Simulation summary

Al$_{7}$Pt$_{2}$Mo in #139 was studied in DFT-r2SCAN, where its largest local moment equals 0.79 μB, its net magnetization equals 0.00 T, its absolute value of the spin polarization at E$_{F}$ equals 0.0 % and its energetic preference for ferromagnetism over the lowest-lying alternative ordering equals -3 meV per magnetic atom.
Os$_{2}$PbO$_{6}$ in #162 was studied in DFT-r2SCAN, where its largest local moment equals 1.15 μB, its net magnetization equals 0.00 T and its energetic preference for ferromagnetism over the lowest-lying alternative ordering equals -296 meV per magnetic atom.
Within DFT-r2SCAN, V$_{4}$Sr$_{3}$O$_{12}$ in #123 (remark: the magnetic order is undecided) is found to have a largest local moment of 0.50 μB, a net magnetization of 0.08 T, an absolute value of the spin polarization at E$_{F}$ of 80 % and an energetic preference for ferromagnetism over the lowest-lying alternative ordering of 5 meV per magnetic atom.
GaRh$_{3}$Ce$_{2}$ in #166 was studied in DFT-r2SCAN (remark: the magnetic order is undecided), where its largest local moment equals 0.66 μB, its net magnetization equals 0.15 T, its absolute value of the spin polarization at E$_{F}$ equals 40 % and its energetic preference for ferromagnetism over the lowest-lying alternative ordering equals 1 meV per magnetic atom.
SnLa$_{3}$ in #221 was studied in r²SCAN+rVV10, where its largest local moment equals 0.14 μB and its energetic preference for ferromagnetism over the lowest-lying alternative ordering equals 3 meV per magnetic atom.
ScMn3FeIr5 in I41md was studied in DFT-PBE, where its largest local moment equals 2.97 μB, its net magnetization equals 0.00 T and its absolute value of the spin polarization at E$_{F}$ equals 0.0 %.
Within r²SCAN+U, Ti$_{2}$Tl$_{2}$F$_{9}$ in #1 is found to have a largest local moment of 0.65 μB, a net magnetization of 0.05 T and an energetic preference for ferromagnetism over the lowest-lying alternative ordering of 1 meV per magnetic atom.
Within DFT-r2SCAN, In$_{4}$Pt$_{2}$La$_{5}$ in #55 is found to have a largest local moment of 0.11 μB, a net magnetization of 0.01 T, an absolute value of the spin polarization at E$_{F}$ of 6 % and an energetic preference for ferromagnetism over the lowest-lying alternative ordering of 4 meV per magnetic atom.